Simulation summary

crystal  method  result
TiW (100) [Fd-3m] [bcc (100)]/KBr (100) [Fm-3m] interface  r²SCAN+rVV10  minimum interfacial distance 2.81 Å; interface dipole potential 2.05 eV
SrGeO3 (11-1) [C2/c]/BN (100) [F-43m] interface  r²SCAN+rVV10  minimum interfacial distance 1.40 Å
AlP (100) [F-43m]/ZnGeP2 (100) [I-42d] interface, coincidence cell 3  r²SCAN+rVV10  minimum distance across the interface 2.30 Å
Ta2N (10-10) [P-31m]/LuNbO4 (010) [C2/c] interface  r²SCAN+rVV10  minimum interfacial distance 1.98 Å; interface dipole potential 0.14 eV